{"formula": "CaCo₉Si₄", "sg": "I4/mcm", "xc": "r²SCAN", "formation energy relative to the convex hull [meV atom⁻¹]": 10, "atomisation energy per atom [eV/atom]": 4.84, "D(EF) [per eV per atom]": 0.37, "γ_bare [mJ/(mol K²)]": 12.3, "volumetric mass density [g/cm^3]": 6.71}
{"formula": "B₃Mg₂Rh₅", "sg": "P4/mbm", "xc": "r²SCAN", "formation energy relative to the convex hull [meV atom⁻¹]": 0.0, "atomisation energy per atom [eV/atom]": 5.48, "D(EF) [per eV per atom]": 0.26, "γ_bare [mJ/(mol K²)]": 6.1, "volumetric mass density [g/cm^3]": 8.49}